Computed values

Task: estimate the r2SCAN result for CrZn6 in Fm-3m, no. 225.
Answer: E_above_hull 62 meV per atom, atomisation energy per atom 1.75 eV/atom, total density of states (TDOS) at EF 0.34 per eV per atom, γ_bare 5.67 mJ/(mol K²) and density ρ 6.90 g/cm³

Task: estimate the r2SCAN result for MnPt15Zn4 in P4/mmm, no. 123.
Answer: E_above_hull 0.0 meV per atom, atomisation energy per atom 5.11 eV/atom, total density of states (TDOS) at EF 0.80 per eV per atom, γ_bare 37.6 mJ/(mol K²), density ρ 18.19 g/cm³ and DFT+SOC formation energy -0.372 eV/atom

Q: What does r²SCAN+U give for Ba2NiTaO6 in Fm-3m, no. 225?
A: The E_above_hull is 68 meV per atom, the total density of states (TDOS) at EF is 0.17 per eV per atom, the γ_bare is 4.1 mJ/(mol K²), the density ρ is 7.73 g/cm³ and the DFT+SOC formation energy is -2.758 eV/atom.

Q: What does r2SCAN give for Y3Zn2Ge4 in C2/m?
A: The E_above_hull is 70 meV per atom, the atomisation energy per atom is 4.10 eV/atom, the total density of states (TDOS) at EF is 0.36 per eV per atom, the γ_bare is 7.74 mJ/(mol K²) and the density ρ is 6.27 g/cm³.

Q: What does r2SCAN give for Fe2TiSi in P4/mmm?
A: The E_above_hull is 114 meV per atom, the atomisation energy per atom is 5.08 eV/atom, the total density of states (TDOS) at EF is 0.06 per eV per atom, the γ_bare is 0.52 mJ/(mol K²) and the density ρ is 6.90 g/cm³.

Q: What does r2SCAN give for LaHfAu2Ga2 in P-6m2?
A: The E_above_hull is 14 meV per atom, the atomisation energy per atom is 4.54 eV/atom, the total density of states (TDOS) at EF is 0.47 per eV per atom, the γ_bare is 6.60 mJ/(mol K²), the density ρ is 11.24 g/cm³ and the DFT+SOC formation energy is -0.763 eV/atom.

Task: estimate the r2SCAN result for Li2PbIrCl8 in P2/m, no. 10.
Answer: E_above_hull 70 meV per atom, atomisation energy per atom 3.19 eV/atom, total density of states (TDOS) at EF 0.31 per eV per atom, γ_bare 8.8 mJ/(mol K²), density ρ 4.11 g/cm³ and DFT+SOC formation energy -1.219 eV/atom

Task: estimate the r2SCAN result for Sc2Ti4Ge3N3 in C2/c, no. 15.
Answer: E_above_hull 54 meV per atom, atomisation energy per atom 5.75 eV/atom, total density of states (TDOS) at EF 0.48 per eV per atom, γ_bare 13.6 mJ/(mol K²) and density ρ 5.53 g/cm³